Computed values

DFT-r2SCAN run on La3Rh2AgIn3 (space group #189) finished: unit cell volume = 215.6 Å³, number of formula units Z = 1, volume per atom = 23.96 Å³
r2SCAN+rVV10 run on TlAuBr4 (space group #12) finished: volume of the conventional unit cell (Z = 2) = 379.7 Å³
DFT-r2SCAN run on LuVF6 (space group Fm-3m) finished: volume of the conventional unit cell = 539.0 Å³, number of atoms in the cell = 32
r2SCAN+rVV10 run on Na2BaSnS4 (space group #122) finished: cell volume V = 806.7 Å³, number of formula units Z = 4
DFT-r2SCAN run on LaAuZn2Si (space group #44) finished: unit-cell volume = 193.6 Å³, number of formula units Z = 2
DFT-PBEsol run on TlAgPb2F6 (space group #164) finished: unit cell volume (Z = 1) = 177.3 Å³
PBE+D3(BJ) run on TaNbS2Te2 (space group #187) finished: unit cell volume = 126.1 Å³, number of formula units Z = 1, volume per atom = 21.02 Å³
DFT-r2SCAN run on PbBiO4 (space group #123) finished: unit cell volume = 78.06 Å³, number of formula units Z = 1
DFT-PBEsol run on Cs2SnCl2At2 (space group #139) finished: volume of the conventional unit cell (Z = 2) = 590.5 Å³
PET-MAD-S 1.6 (machine-learned potential) run on AlB2-type ScB2 finished: volume of the conventional unit cell = 30.14 Å³, number of atoms in the cell = 3, volume per atom = 10.05 Å³
DFT-r2SCAN run on CuHf4S8 (space group #156) finished: cell volume V = 276.1 Å³, number of atoms in the cell = 13
DFT-PBE run on CaZn2O3 (space group #156) finished: unit cell volume = 169.9 Å³, number of atoms in the cell = 12